Formula  Space group  Theory  Result
UFe6Ga6  No. 71  r²SCAN  E$_{hull}$ 23 meV per atom; atomization energy per atom 4.08 eV per atom; total density of states (TDOS) at E$_{F}$ 0.62 per eV per atom; Sommerfeld constant without mass enhancement 19.1 mJ/(mol K²); theoretical density 8.84 g/cc; SOC-corrected formation energy -0.203 eV per atom
YTi2Ni9  P4/mmm  r²SCAN  E$_{hull}$ 77 meV per atom; atomization energy per atom 4.96 eV per atom; total density of states (TDOS) at E$_{F}$ 0.40 per eV per atom; Sommerfeld constant without mass enhancement 11.4 mJ/(mol K²); theoretical density 8.08 g/cc